r²SCAN run on YbO2H in Pnma finished: magnitude of ms(Yb) with SOC = 0.86 μB, net spin magnetic moment including spin–orbit interaction = 0.92 μB per formula unit
HSE06 run on Zn6CuRuSr2 in C2/m, +2% biaxial strain in the (001) plane finished: density of states within about 0.2 eV of the Fermi energy = 0.307 states/eV per atom, total energy per atom referenced to zero strain = 2.828 meV per atom, average in-plane stress (tensile positive) = 1.046 GPa
PBEsol run on Ti5WZn2 in I4/mmm finished: theoretical band gap = 0.00 eV
r²SCAN+rVV10 run on Sc3MnK3Se8 in R-3m finished: net magnetic moment μ = 0.00 μB/atom
r²SCAN with HSE06 band edges run on Cu3Tb3Sb4 in I-43d, terbium-site magnesium (remark: 4f levels left out) finished: transition level ε(-/0) measured from the VBM = 0.01 eV, transition level ε(-/0) measured down from the CBM = 0.56 eV
r²SCAN run on Ra4SO3 in C2/m finished: hole effective mass (harmonic mean over directions) = 1.108 m_0, highest Gamma-point phonon wavenumber of the calculated cell = 373.8 cm^-1, energy of mixing ΔE_mix (reference states: RaO and RaS, both in space group P63/mmc) = 85.60 meV per atom
r²SCAN run on Mg2OS in Pmmn, at 600 K finished: median speed of heat-carrying phonons along the highest-κ direction = 3.6 km/s, median lifetime of the phonons responsible for heat conduction along the easiest heat-flow direction = 0.85 ps
r²SCAN+SOC run on Y2VO8As in I-4m2, holes finished: Seebeck coefficient (1e+18 cm⁻³ doping, 300 K) = 713 uV/K, Seebeck coefficient (1e+19 cm⁻³ doping, 300 K) = 515 uV/K, Seebeck coefficient (1e+20 cm⁻³ doping, 300 K) = 319 uV/K, Seebeck coefficient (1e+21 cm⁻³ doping, 300 K) = 149 uV/K
r²SCAN run on ZnRu6P4 in P-6m2 finished: orbital-resolved DOS at EF for Ru 4d (eV⁻¹ per Ru atom) = 0.61, orbital-resolved DOS at EF for Zn 3d (eV⁻¹ per Zn atom) = 0.007, orbital-resolved DOS at EF for P 3p (eV⁻¹ per P atom) = 0.12
r²SCAN run on BiSn3V12 in Pmmm finished: largest sphere-integrated spin magnetic moment = 0.98 μB
r²SCAN+rVV10 run on La2NTe in Cccm finished: electron effective mass m* = 0.75 m_0
HSE06 run on zinc-blende CdTe in F-43m, cadmium-site nickel finished: luminescence band width at 300 K for capture of a hole by the defect with charge -1 = 0.22 eV
r²SCAN with HSE06 band edges run on CuAgS in Pnma, sulfur-site phosphorus finished: transition level ε(-/0) measured from the VBM = 0.03 eV, transition level ε(-/0) measured down from the CBM = 1.19 eV
r²SCAN run on ScNiAl5 in P4/mmm finished: L* = 80, CIELAB a* (+ red, − green) = -1, b* coordinate in CIELAB colour space = 3, C*ab = 3
r²SCAN0 run on ordered Ge0.25Si0.75 in Cmcm, -2.25% biaxial strain in the (001) plane, other dimensions held finished: theoretical band gap = 1.60 eV
r²SCAN+rVV10 run on MgGaAlTe2Se2 in C2 finished: bulk modulus K = 36 GPa